DFT results

When ScMgIrPt (P4mm) is calculated with r²SCAN, the N(E_F) is 0.20 per eV per atom. We ran r²SCAN on Ca2AuGa4Al3 (P-4m2) and found that its N(E_F) is 0.22 per eV per atom. When Hf3FeC (Cmcm) is calculated with r²SCAN, the N(E_F) is 0.64 per eV per atom. We ran r²SCAN on NiPd7Cu4 (P-1) and found that its N(E_F) is 0.57 per eV per atom. When LaSc2Cu2Ga2 (R-3m) is calculated with r²SCAN, the N(E_F) is 0.34 per eV per atom. We ran r2SCAN+rVV10 on La6Bi5Se (C2/m) and found that its N(E_F) is 0.24 per eV per atom. When Au2PdGa (P4/mmm) is calculated with r²SCAN, the N(E_F) is 0.52 per eV per atom. We ran r²SCAN on La2ScCu (P4mm) and found that its N(E_F) is 1.10 per eV per atom. We ran r2SCAN+rVV10 on Ag2CdGeTe2Se2 (Fmm2) and found that its N(E_F) is 0.004 per eV per atom. When ordered Hf2In0.5Al0.5C (P-6m2) is calculated with r²SCAN, the N(E_F) is 0.25 per eV per atom. We ran r²SCAN on Ca2Co17 (R-3m) and found that its N(E_F) is 0.71 per eV per atom. When MnRh6Cu (P4/mmm) is calculated with r²SCAN, the N(E_F) is 1.34 per eV per atom. When Hf2NiPdCu2Ga2 (P-4m2) is calculated with r²SCAN, the N(E_F) is 0.33 per eV per atom. We ran r²SCAN on Zr5Co2Ni (I4/mcm) and found that its N(E_F) is 1.10 per eV per atom. When Sc4SnSiN (Cmcm) is calculated with r²SCAN, the N(E_F) is 0.75 per eV per atom. We ran r²SCAN on Mn3Ge5 (P-4n2) and found that its N(E_F) is 0.56 per eV per atom. We ran r²SCAN on La3MgAl2 (P-3m1) and found that its N(E_F) is 0.59 per eV per atom. When Sr2Rh4BiAs3 (P-4m2) is calculated with r²SCAN, the N(E_F) is 0.53 per eV per atom. We ran r2SCAN+rVV10 on Rb2CePu2S6 (C2/m) and found that its N(E_F) is 0.92 per eV per atom. When HfRuRh2B (P4/mmm) is calculated with r²SCAN, the N(E_F) is 0.61 per eV per atom. We ran r²SCAN on Eu2RhH7 (C2/c) and found that its N(E_F) is 0.11 per eV per atom. We ran r²SCAN on Hf4CN3 (Pm-3m) and found that its N(E_F) is 0.26 per eV per atom. We ran r²SCAN on Sr2IrCu3Ga4 (P-4m2) and found that its N(E_F) is 0.47 per eV per atom. We ran r²SCAN on Y3Ru3Zn (Cmcm) and found that its N(E_F) is 0.61 per eV per atom. We ran r²SCAN on HfVSn (P4/nmm) and found that its N(E_F) is 0.48 per eV per atom. We ran r²SCAN on TiFe6Sn6 (P6/mmm) and found that its N(E_F) is 0.20 per eV per atom. We ran r²SCAN on Co2AuS4 (Fd-3m) and found that its N(E_F) is 0.46 per eV per atom. We ran r2SCAN+rVV10 on Ba4La3YTe8 (R-3m) and found that its N(E_F) is 0.48 per eV per atom. We ran r²SCAN on Ba4Rh3Cu (Pmm2) and found that its N(E_F) is 0.57 per eV per atom. When La2Pd4ZnP3 (P-4m2) is calculated with r²SCAN, the N(E_F) is 0.46 per eV per atom. We ran r²SCAN on Ta2RhPd (I4/mmm) and found that its N(E_F) is 0.72 per eV per atom. We ran r2SCAN+rVV10 on Cu2SiTe4 (P-42m) and found that its N(E_F) is 0.65 per eV per atom.